First-principles data

Crystal; Space group; Method; Absorption of a small sphere in water (400 to 700 nm) [μm²/μm³]; Absorption of a small sphere in water (700 to 1350 nm) [μm²/μm³]
HfRhPd₂; P4/mmm; r²SCAN; 6.7; 5.2
Sr3Au2Bi2; C2/m; r²SCAN+rVV10; 16; 9.8
Zr₂MoGe₆; C222; r²SCAN; 8.7; 3.9
Ba₂Mg₆ZnAl; R3̄m; r²SCAN; 17; 4.0
CuAu₅Si; P4/mmm; r²SCAN; 24; 2.5
FeNiP; I4̄m2; r²SCAN; 16; 4.4
Ca₃Pd₄Sn₄; Immm; r²SCAN; 30; 7.0
TiCoPtCu; Pmmm; r²SCAN; 8.6; 2.2
LaY₂Mg; P4/mmm; r²SCAN; 18; 5.6
MgZrIr2; Fm-3m; r²SCAN; 17; 3.4
HfZr₂As₃; Immm; r²SCAN; 18; 10
CaScAuSn; F4̄3m; r²SCAN; 17; 7.4
Mg₂Cu₂Zn; C2/c; r²SCAN; 13; 2.3
Rh₅In₇; I4mm; r²SCAN; 22; 5.1
Y₆Ga₂S₃; C2/m; r²SCAN; 24; 8.4
YMgB; Cmcm; r²SCAN; 21; 5.3
RbHPo; Amm2; r²SCAN+rVV10; 33; 0.29
Y₂CoRu₃; R3̄m; r²SCAN; 12; 2.6
BaLa₂Ta₂N₆; I4/mmm; r²SCAN; 5.0; 2.0
LaY₂Sb₃; P3̄m1; r²SCAN+rVV10; 12; 4.8
Fe₂Ge; I4/mmm; r²SCAN; 18; 5.3
Zr₈Co₂Pt; C2/m; r²SCAN; 12; 4.0
Sr₃Sn₅; Cmcm; r²SCAN; 14; 5.0
VFe₂; I4/mmm; r²SCAN; 9.1; 5.0
ScCo₂Al; Fm3̄m; r²SCAN; 15; 5.8
Sc3Zr4Al; Immm; r²SCAN; 14; 5.1
ScTiAu4Ga2; P4/mmm; r²SCAN; 18; 3.8
La₄YIn₅; P4/mmm; r²SCAN; 18; 4.0
Ti₈Nb; I4/mmm; r²SCAN; 14; 5.1
Sc3Ir2PdAl3; P-62m; r²SCAN; 14; 5.8
Y₄Si₇; Pmm2; r²SCAN; 15; 4.9
BaPdAg₂Ga₄; R3̄m; r²SCAN; 18; 4.7